Simulation summary

[r2SCAN meta-GGA] CaFeAgP [P4/nmm]: average volume of calcium atoms by Bader partitioning = 14.2 Å3, average volume of iron atoms by Bader partitioning = 11.8 Å3, average volume of silver atoms by Bader partitioning = 25.7 Å3, average volume of phosphorus atoms by Bader partitioning = 24.5 Å3
[r2SCAN+rVV10] C7H6N4NiS2 [P2_1/c]: average volume of nickel atoms by Bader partitioning = 9.5 Å3, average volume of carbon atoms by Bader partitioning = 10.0 Å3, average volume of nitrogen atoms by Bader partitioning = 14.8 Å3, average volume of hydrogen atoms by Bader partitioning = 6.1 Å3, average volume of sulfur atoms by Bader partitioning = 27.6 Å3
[r2SCAN meta-GGA] Ti3Mo3Ga2 [R32]: average volume of titanium atoms by Bader partitioning = 10.7 Å3, average volume of molybdenum atoms by Bader partitioning = 19.0 Å3, average volume of gallium atoms by Bader partitioning = 17.4 Å3
[r2SCAN+rVV10] K3SiSe3 [C2/m]: average volume of potassium atoms by Bader partitioning = 22.6 Å3, average volume of silicon atoms by Bader partitioning = 11.2 Å3, average volume of selenium atoms by Bader partitioning = 43.7 Å3